DFT results

crystal & space group & system & method & remark & result \\
\hline
HfO$_{4}$Zr & Pc & gallium–strontium defect pair (Ga$_{\mathrm{Hf}}$–Sr$_{\mathrm{Hf}}$), an ordered alloy & HSE06 hybrid DFT & the host may rearrange around Ga_Hf–Sr_Hf(-1) & metastable transition level above valence band (-1/-2) 2.13 eV; metastable transition level below conduction band (-1/-2) 3.45 eV \\
monoclinic HfO2 & P21/c & Ti on Hf's site next to a vacancy of Hf & r2SCAN meta-GGA & Ti_Hf–v_Hf(-4) may not be converged; Ti_Hf–v_Hf can rearrange into a lower defect & metastable transition level above valence band (-3/-4) 1.08 eV \\
wurtzite AlN & P63mc & O on N's site & HSE06 hybrid DFT & - & metastable transition level above valence band (+1/0) 5.31 eV; metastable transition level below conduction band (+1/0) 0.29 eV; metastable transition level above valence band (0/-1) 4.97 eV; metastable transition level below conduction band (0/-1) 0.62 eV \\
GaN & - & fluorine–hydrogen defect pair (F$_{\mathrm{N}}$–H$_{\mathrm{i}}$) & HSE06 hybrid DFT & - & metastable transition level above valence band (+3/+2) 2.56 eV; metastable transition level below conduction band (+3/+2) 0.63 eV \\
anatase O$_{2}$Ti & - & magnesium–magnesium defect pair (Mg$_{\mathrm{Ti}}$–Mg$_{\mathrm{Ti}}$) & r2SCAN meta-GGA & - & metastable transition level above valence band (-2/-3) 0.78 eV; metastable transition level above valence band (-3/-4) 0.49 eV \\
OZn & - & silicon–vacancy defect pair (Si$_{\mathrm{Zn}}$–V$_{\mathrm{O}}$) & r2SCAN meta-GGA & Si_Zn–v_O(+4) may not be converged & metastable transition level above valence band (+4/+3) 0.68 eV \\
beta-Ga$_{2}$O$_{3}$ & C2/m & carbon–germanium defect pair (C$_{\mathrm{O}}$–Ge$_{\mathrm{Ga}}$) & r2SCAN meta-GGA & the host may rearrange around C_O–Ge_Ga(+7); C_O–Ge_Ga(+7) may not be converged & metastable transition level above valence band (+7/+6) 0.15 eV \\
cubic O$_{3}$Y$_{2}$ & - & germanium–vacancy defect pair (Ge$_{\mathrm{Y}}$–V$_{\mathrm{O}}$) & PBE0 & - & metastable transition level above valence band (+1/0) 4.70 eV; metastable transition level above valence band (0/-1) 4.70 eV \\